First-principles data

[r2SCAN+rVV10] amorphous Ge32Si26Ti22Ta20 oxide (remark: a learned potential made the glass; this method failed its lab check; its conductivities tend to be low): κAF at 100 K = 0.379 W/m·K, κAF at 150 K = 0.497 W/m·K, κAF at 200 K = 0.575 W/m·K, κAF at 250 K = 0.631 W/m·K, κAF at 400 K = 0.733 W/m·K, κAF at 500 K = 0.770 W/m·K
[r2SCAN+rVV10] amorphous Se-Ge-Te (24 at.% Ge and 11 at.% Te, balance Se) (remark: a learned potential made the glass; this method failed its lab check; its conductivities tend to be low): κAF at 100 K = 0.115 W/m·K, κAF at 150 K = 0.122 W/m·K, κAF at 200 K = 0.125 W/m·K, κAF at 250 K = 0.127 W/m·K, κAF at 400 K = 0.129 W/m·K, κAF at 500 K = 0.129 W/m·K
[r2SCAN+rVV10] amorphous Nb47Ti38Si15 oxide (remark: a learned potential made the glass; this method failed its lab check; its conductivities tend to be low): κAF at 600 K = 1.01 W/m·K
[r2SCAN+rVV10] amorphous Zr-Al-O (cation ratio Zr:Al = 77:23) (remark: a learned potential made the glass; this method failed its lab check; its conductivities tend to be low): κAF at 100 K = 0.487 W/m·K, κAF at 150 K = 0.708 W/m·K, κAF at 200 K = 0.867 W/m·K, κAF at 250 K = 0.980 W/m·K, κAF at 400 K = 1.16 W/m·K, κAF at 500 K = 1.21 W/m·K